DFT results

Fe5Rh3 (space group Cmmm) by r2SCAN+SOC => magnetic anisotropy constant 0.082 MJ/m³, magnetic anisotropy energy 0.011 meV per magnetic atom, magnetic anisotropy field 0.099 T, magnetic hardness parameter 0.15, bound on the energy product 155 kJ/m³, spin magnetisation 2.08 T
Cl₆K₂MnPb (space group #12) by r2SCAN+SOC => magnetic anisotropy constant 0.015 MJ/m³, magnetic anisotropy energy 0.027 meV per magnetic atom